Computed values

Calculations on InBS$_{2}$ (R$\bar{3}$m, No. 166) (T = 300 K) with r2SCAN yield a frequency ω at which the normalized cumulative κ$_{L}$ reaches 50% of 172 cm-1 and a frequency ω at which the normalized cumulative κ$_{L}$ reaches 90% of 323 cm-1. Calculations on the TaSe$_{3}$(10$\bar{1}$)/Rb$_{2}$TeCl$_{6}$(111) contact with r2SCAN+rVV10 with HSE06 band edges (remark: this method failed a lab check: a barrier's change between two metals on one substrate) yield an n-type barrier height of 1.77 eV and a p-type barrier height of 1.31 eV. With r2SCAN with HSE06 band edges, we obtain for an Al self-interstitial in ordered Ga$_{1.5}$Al$_{0.5}$O$_{3}$ (R$\bar{3}$, No. 148) (at the chemical potential limit most favorable to the defect) (remark: further charges may be stable) an E$_{f}$(q = +3, E$_{F}$ = E$_{VBM}$) of -7.52 eV. With r2SCAN+rVV10, we obtain for Ta2TeSe2 (C2/m) a number of electrons in occupied 4p states per Se atom of 4.4 and a normalized first moment of the occupied Se 4p projected density of states about E$_{F}$ of -3.44 eV. Calculations on CaAgZn (Imm2, No. 44) with r2SCAN yield an ε′(633 nm) of -15 and an imaginary part of the dielectric constant at a wavelength of 633 nm of 16. Calculations on Lu2CN2O2 (P-3m1) with r2SCAN (remark: without LO-TO splitting) yield a highest optical phonon frequency at Γ of 2143 cm-1. Calculations on S vacancy in MgHgZn2S4 (I-42m) with DD-RSH-CAM yield a (2+/0) thermodynamic transition level above the valence band edge of 1.59 eV and a (2+/0) thermodynamic transition level below the conduction band edge of 1.71 eV. With HSE06 + spin-orbit coupling, we obtain for conduction electrons in ordered Cd$_{0.25}$Zn$_{0.75}$Se (P$\bar{4}$3m, No. 215) a maximum power factor per unit relaxation time (PF/τ) at 300 K of 1.4 ×10¹⁰ W/(m K² s), a maximum power factor per unit relaxation time (PF/τ) at 600 K of 3.9 ×10¹⁰ W/(m K² s) and a maximum power factor per unit relaxation time (PF/τ) at 900 K of 7.1 ×10¹⁰ W/(m K² s). Calculations on molybdenum disilicide (Pnma, No. 62) with r2SCAN yield a plasma frequency of 1.48 eV, an rms electron group velocity at E$_{F}$ of 4.06 ×10⁵ m/s, a resistivity–mean free path product (ρλ) of 95.7 ×10⁻¹⁶ Ω m², a minimum plasma frequency of 1.37 eV, a maximum plasma energy ħω_p of 1.66 eV and a ρλ along the most favorable axis of 84.3 ×10⁻¹⁶ Ω m². Calculations on UPd4Sn (F-43m) with optB88-vdW yield a density of states N(E) averaged over approximately E$_{F}$ ± 0.2 eV of 1.715 states/eV per atom, a spin polarization near E$_{F}$ of 52.39 % and a maximum spin magnetic moment on a single atom of 1.974 μ_B. With r2SCAN+U, we obtain for CuCoIrO$_{6}$ (P31c, No. 159) (remark: One compound that might be among its lowest competing phases, Cu5Co19O32 (structure by analogy, space group R3m, with 56 atoms in its primitive cell), went uncalculated, so the energy above the hull may be too low) an energy above hull (E$_{hull}$) of 104 meV atom⁻¹. With HSE06, we obtain for ordered Mg$_{0.5}$Zn$_{0.5}$Te (Pmn2$_{1}$, No. 31) a theoretical minimum direct band gap of 2.70 eV, a theoretical energy gap including spin-orbit interaction of 2.42 eV and a theoretical direct gap E$_{g}$,dir with spin-orbit coupling included of 2.42 eV. With r2SCAN, we obtain for the (01-18) surface of Zr2Ir3In2 (R3m) a surface energy σ of 1.65 J/m2. With r2SCAN, we obtain for MgNb5Rh6 (P2/m) a volume of 15.6 A^3/atom. Calculations on Sc3ZrSb4 (Cmmm) with r2SCAN+rVV10 yield an Im ε$_{inter}$ at ħω = 0.5 eV of 10, an Im ε$_{inter}$ at ħω = 0.75 eV of 12, an Im ε$_{inter}$ at ħω = 1 eV of 10, an Im ε$_{inter}$ at ħω = 1.25 eV of 12, an Im ε$_{inter}$ at ħω = 1.5 eV of 12 and an Im ε$_{inter}$ at ħω = 2 eV of 16. Calculations on Al$_{4}$NP$_{2}$Bi (P$\bar{4}$m2, No. 115) (using the Al$_{4}$NP$_{2}$Sb cell parameters) with r2SCAN yield a lowest zone-centre optic mode frequency (negative when imaginary) of 47.86 cm-1. With HSEsol, we obtain for TiPoO$_{4}$ (Cmc2$_{1}$, No. 36) a magnetization M of 0.00 μB per atom. Calculations on C on P's site next to a vacancy of P in zinc-blende InP (F-43m) with HSE06 yield a binding energy of the complex (energy cost of separating the pair) for Fermi level at the valence band maximum of 0.91 eV, a binding energy of the complex (energy cost of separating the pair) for Fermi level in the middle of the gap of 0.47 eV, a binding energy of the complex (energy cost of separating the pair) for Fermi level at the conduction band minimum of -0.07 eV and a binding energy of the complex (energy cost of separating the pair) for neutral pair from neutral constituents of 1.69 eV. With r2SCAN, for its lowest face, we obtain for CsC8 (P6/mmm) a surface energy of 0.21 J/m2 and a work function of 2.86 eV. With PBEsol+DMFT, we obtain for ordered FeW$_{0.5}$Mo$_{0.5}$S$_{4}$ (Imm2, No. 44) a highest long-lived on-site d-electron moment in the paramagnetic (PM) phase of 0.858 μ_B, a max. instantaneous d moment of 1.855 μ_B and a quasi-particle mass in units of the bare band mass of 2.099. With r2SCAN+rVV10, we obtain for C$_{15}$H$_{11}$Br$_{2}$CuN$_{2}$O (P$\bar{1}$, No. 2) a formation energy from the elements of -0.06 eV per atom. With r2SCAN, we obtain for Yb$_{2}$AgRu$_{3}$Si$_{4}$ (C222, No. 21) a crystallographic density D$_{x}$ of 8.564 g/cm^3, a mean NN distance of 2.505 angstrom, a unit cell dimension a of 5.824 angstrom, a cell parameter along the b axis of 9.944 angstrom, a c-axis length of 5.823 angstrom and an average distance d$_{avg}$ from Ru to the 4 nearest atoms of 2.377 angstrom. With DD-RSH-CAM, we obtain for a Bi self-interstitial in bismuthinite (bismuth trisulfide) a (3+/+) thermodynamic transition level above the valence band edge of 1.34 eV and a (3+/+) thermodynamic transition level below the conduction band edge of 0.59 eV. With r2SCAN+rVV10, we obtain for NbBr$_{2}$Cl$_{2}$ (Immm, No. 71) a m$_{e}$* (DOS) of 3.4 m_e, a CB effective density of states at 300 K of 1.6e+20 cm^-3, a ΔE to next CB of 0.28 eV, a hole effective mass of 25 m_e, a valence band DOS mass of 25 m_e and an effective valence band density of states (300 K) of 3.2e+21 cm^-3.